## monoclinic ordered Sn₀.₃₇₅Ge₀.₆₂₅S₀.₅Se₀.₅ (space group Pm)
rev-vdW-DF2 results
conventional cell volume: 378.2 Å³
number of atoms in the cell: 16

## orthorhombic PbCdSSe (space group Pmm2)
DFT-PBEsol results
unit-cell volume (Z = 1): 125.2 Å³
volume per atom: 31.29 Å³

## cubic SnGe (space group F4̄3m)
DFT-PBEsol results
unit cell volume: 228.6 Å³
number of formula units Z: 4
volume per atom: 28.58 Å³

## monoclinic AgH₂F₄ (space group P2₁/c)
DFT-r2SCAN results
conventional cell volume: 150.1 Å³
number of formula units Z: 2

## Zr2Ti2N3 (space group C2/m)
DFT-r2SCAN results
unit cell volume (14 atoms): 172.3 Å³
volume per atom: 12.31 Å³

## hexagonal La₃Rh₂NiSn₃ (space group P6̄2m)
DFT (LDA) results
unit cell volume: 192.6 Å³
number of atoms in the cell: 9

## ZrPd2Cu (space group I4/mmm)
DFT-PBEsol results
conventional cell volume: 121.3 Å³
number of atoms in the cell: 8
volume per atom: 15.16 Å³

## cubic AgInSn (space group F4̄3m)
DFT-PBE results
unit cell volume: 323.2 Å³
number of atoms in the cell: 12